When Mn3Pd4NiGe2 in R-3m is calculated with DFT (PBE) (remark: another spin order may be lower), the total magnetic moment is 12.62 μB per formula unit. We ran DFT (PBE) on trirutile LiMgFeF₆ in P4₂nm and found that its total magnetic moment is 0.00 μB per formula unit. When Na3LiRuO5 in P-1 is calculated with r2SCAN meta-GGA, the magnetic moment is 0.00 μB/formula unit. We ran r2SCAN meta-GGA on potassium hexaiodotellurate in Fm3̄m and found that its net moment per formula unit is 0.00 μB. When GeHF₃ in R3m is calculated with rev-vdW-DF2, the net magnetic moment is 0.00 μB/formula unit. When ErB₃O₆ in R3 is calculated with DFT (PBE) (remark: 4f moments left out), the net moment per formula unit is 0.00 μB. We ran DFT (PBEsol) on Mo₃Co₃Ni₂ in Pmm2 (remark: another spin order may be lower) and found that its magnetic moment is 3.72 μB per formula unit. When La₂CdO₄ in Fd3̄m is calculated with HSE06 hybrid DFT, the net moment per formula unit is 0.00 μB. We ran r2SCAN meta-GGA on Cs₂Ba₄Sc₂₂Ge₆N₁₇ in I4/mmm (remark: the magnetic order is undecided) and found that its magnetic moment is 1.04 μB/formula unit. When Nb₃Cl₇ in I4/m is calculated with r2SCAN+rVV10, the net moment is 0.00 μB per formula unit. We ran DFT (PBEsol) on Ba3Fe2GeO9 in P-3m1 (remark: another spin order may be lower) and found that its net magnetic moment is 7.96 μB/formula unit. When GaAl(H2S)BrCl5·H2O in P1 is calculated with r2SCAN meta-GGA, the magnetic moment is 0.00 μB per formula unit. We ran r2SCAN meta-GGA on CsTlRuF₆ in F4̄3m (remark: another spin order may be lower) and found that its total spin moment per formula unit is 2.00 μB. We ran r2SCAN meta-GGA on Ta₃Co₃GaSb₂ in Imm2 and found that its total spin moment is 0.00 μB/formula unit. We ran PBE0 on Mg(IO3)2 in P21 and found that its total spin moment is 0.00 μB/formula unit. When C20H28Cu3N4O16 in P-1 is calculated with r2SCAN+rVV10, the net moment is 1.00 μB per formula unit.